Calculated properties

orthorhombic Pd2B [Pnnm, no. 58], (110) surface plane / RPBE / *OH adsorption energy ΔE from RPBE: -0.41 eV